Task: estimate the r2SCAN meta-GGA result for Sc2Mn2Ni3Ru [Fmmm] (remark: another spin order may be lower).
Answer: magnetic moment 9.31 μB per formula unit

Q: What does r2SCAN meta-GGA give for LaWSbO₆ [Pca2₁]?
A: The total magnetic moment per formula unit is 0.00 μB.

Q: What does HSE06 hybrid DFT give for FeNiCu₂ [P4mm]?
A: The net magnetic moment per formula unit is 3.85 μB.

Q: What does r2SCAN meta-GGA give for Nd₂CuInS₅ [Pnma] (remark: 4f moments left out)?
A: The total magnetic moment is 0.00 μB per formula unit.

Task: estimate the r2SCAN meta-GGA result for Li₂AgAl₅ [P4/mmm].
Answer: net moment per formula unit 0.00 μB

Task: estimate the HSE06 hybrid DFT result for MgMn₂Au₃ [P4/mmm] (remark: not the ground state).
Answer: magnetic moment 9.11 μB per formula unit

Task: estimate the r2SCAN meta-GGA result for LaInN₂ [R3̄m].
Answer: net moment 0.00 μB per formula unit

Task: estimate the HSE06 hybrid DFT result for cubic Ba2BiTaO6 [Fm-3m].
Answer: net magnetic moment 0.00 μB/formula unit

Q: What does r²SCAN+U give for hexagonal delafossite AgFeO₂?
A: The net magnetic moment is 0.00 μB/formula unit.

Task: estimate the r²SCAN+rVV10 result for CsCdSbSe₃ [Cc].
Answer: magnetic moment per formula unit 0.00 μB

Q: What does r²SCAN+rVV10 give for NaInO₂ [R3̄m]?
A: The net magnetic moment is 0.00 μB per formula unit.

Task: estimate the r2SCAN meta-GGA result for Li2CrMn3As3 [C2/c].
Answer: magnetic moment 0.00 μB per formula unit

Task: estimate the r²SCAN+U result for Cd₅Ni₂O₈ [Immm].
Answer: magnetic moment per formula unit 0.00 μB

Task: estimate the r2SCAN meta-GGA result for Ti₂CrN₃ [Immm].
Answer: total magnetic moment per formula unit 1.9 μB

Task: estimate the r2SCAN meta-GGA result for TmPt₂Sn [P6₃/mmc] (remark: 4f moments left out).
Answer: net magnetic moment per formula unit 0.00 μB

Task: estimate the r²SCAN0 result for MoPt2-type VPt₂ (remark: in its own antiferromagnetic order).
Answer: net moment 0.00 μB per formula unit

Task: estimate the r²SCAN+rVV10 result for RbKS [Pnma].
Answer: net magnetic moment 0.00 μB/formula unit

Task: estimate the r2SCAN meta-GGA result for Na₄CuCl₅ [P3m1].
Answer: net magnetic moment per formula unit 0.00 μB

Task: estimate the r²SCAN+rVV10 result for LiGe₂N₃ [Cmc2₁].
Answer: magnetic moment per formula unit 0.00 μB

Task: estimate the r²SCAN+U result for Mg30ZnTiO32 [P4/mmm].
Answer: net moment 2.00 μB/formula unit

Task: estimate the r²SCAN+rVV10 result for Rb₂NiCr₂Te₄ [Fmmm].
Answer: magnetic moment 0.00 μB per formula unit

Task: estimate the r²SCAN+rVV10 result for Mg₂NiS₂O₆F₈ [C2/m].
Answer: magnetic moment 0.00 μB/formula unit

Task: estimate the r2SCAN meta-GGA result for V2AlN [P63/mmc].
Answer: total magnetic moment 0.00 μB per formula unit

Q: What does r²SCAN+U give for ZnV₂O₆ [C2]?
A: The net moment is 0.00 μB per formula unit.